DFT results

Q: What does PBEsol give for a tungsten-on-lithium substitution in intermetallic LiZr3 (I4/mmm) (site fraction 1/8)?
A: The substitution energy E_sub is 0.40 eV.

Task: estimate the PBEsol result for a scandium-on-bismuth substitution in rhombohedral Bi2Te3 (R-3m) (site fraction 1/14) (remark: doubtful: it includes the strain energy of another functional's geometry).
Answer: substitution energy E_sub -2.73 eV

Q: What does r2SCAN give for a sulfur-on-selenium substitution (next to 3 Cd and 1 Zn) in cadmium zinc selenide Cd2ZnSe3 (P31m) (site fraction 1/18)?
A: The substitution energy E_sub is -0.21 eV.

Task: estimate the PBEsol result for a magnesium-on-indium substitution (site 1 of 5) in intermetallic Ba2AgIn7 (C222) (site fraction 1/21).
Answer: substitution energy E_sub 0.11 eV

Task: estimate the PET-OMat-S (machine-learned potential) result for an iron-on-manganese substitution in manganese boride Mn2B (I4/mcm) (site fraction 1/16).
Answer: substitution energy E_sub 0.28 eV

Q: What does BEEF-vdW give for a tin-on-indium substitution (site 3 of 5) in In5N3P2 (Cm) (site fraction 1/15)?
A: The substitution energy E_sub is 0.15 eV.

Task: estimate the TPSS result for a nitrogen-on-carbon substitution (site 3 of 4) in TaSi3C4 (P3m1) (site fraction 1/16) (remark: doubtful: it includes the strain energy of another functional's geometry).
Answer: substitution energy E_sub -0.72 eV

Task: estimate the PET-OMAD-S (machine-learned potential) result for a palladium-on-gold substitution in intermetallic ZrAuAl2 (P4/mmm) (site fraction 1/8).
Answer: substitution energy E_sub -0.17 eV